Calculated properties

With r²SCAN, we obtain for alpha-W a color coordinate L* of 79, a CIELAB a* (+ red, − green) of -2, a color parameter b* of 3 and a chroma (C*_ab) of 3.
Calculations on AsBaN (C2/m, #12) with r2SCAN+rVV10 yield a color coordinate L* of 50, a CIELAB a* (+ red, − green) of 2, a color parameter b* of -15 and a chroma (C*_ab) of 15.
With r²SCAN, we obtain for Cu₂KP₂Y (P3̄m1, #164) a color coordinate L* of 71, a CIELAB a* (+ red, − green) of -2, a color parameter b* of 14 and a chroma (C*_ab) of 14.
With r²SCAN, we obtain for YCuAl2 (Cmcm) a color coordinate L* of 72, a CIELAB a* (+ red, − green) of 0.00, a color parameter b* of 0.00 and a chroma (C*_ab) of 0.00.
Calculations on Ag₆Ca₃In₅ (Immm, #71) with r²SCAN yield a color coordinate L* of 85, a CIELAB a* (+ red, − green) of -3, a color parameter b* of 6 and a chroma (C*_ab) of 6.
With r²SCAN, we obtain for CaGaGe3 (P21/m) a color coordinate L* of 74, a CIELAB a* (+ red, − green) of 0.00, a color parameter b* of -2 and a chroma (C*_ab) of 2.
With r²SCAN, we obtain for AgMg₄Sr₅ (P4/mmm, #123) a color coordinate L* of 79, a CIELAB a* (+ red, − green) of -7, a color parameter b* of -5 and a chroma (C*_ab) of 8.
Calculations on BiCu₅Pd₆ (Cmmm, #65) with r²SCAN yield a color coordinate L* of 82, a CIELAB a* (+ red, − green) of -1, a color parameter b* of 3 and a chroma (C*_ab) of 3.
Calculations on CuFe₂Ge₂ (Pmma, #51) with r²SCAN yield a color coordinate L* of 78, a CIELAB a* (+ red, − green) of -1, a color parameter b* of 0.00 and a chroma (C*_ab) of 1.
With r²SCAN, we obtain for CMgTi₂Zr (P4/mmm, #123) a color coordinate L* of 75, a CIELAB a* (+ red, − green) of 4, a color parameter b* of -1 and a chroma (C*_ab) of 4.
With r2SCAN+rVV10, we obtain for BaTe₃ (Pmm2, #25) a color coordinate L* of 57, a CIELAB a* (+ red, − green) of 7, a color parameter b* of -6 and a chroma (C*_ab) of 9.
With r²SCAN, we obtain for DyPtAs (P63/mmc) a color coordinate L* of 72, a CIELAB a* (+ red, − green) of 1, a color parameter b* of 3 and a chroma (C*_ab) of 3.